Simulation summary

Formula, Symmetry, Method, Result
Ge₂Sb₂S₅, No. 8, PBEsol, unit cell volume (Z = 2) 405.7 Å³
In4AlGaAs6, Cm, PBEsol, unit-cell volume (Z = 2) 629.4 Å³